{"formula": "Ca5Ge3O11", "sg": "P-1", "xc": "DFT (r2SCAN)", "nearest-neighbour Ge–O distance [Å]": 1.72, "nearest-neighbour Ca–O distance [Å]": 2.24}